Within r²SCAN, orthorhombic CaGaAs (No. 62) is found to have an occupied As 4p band center relative to the Fermi level of -3.06 eV.
Within r2SCAN+rVV10, monoclinic KGe₂Cl₆ (No. 12) is found to have an occupied Cl 3p band center relative to the Fermi level of -3.36 eV.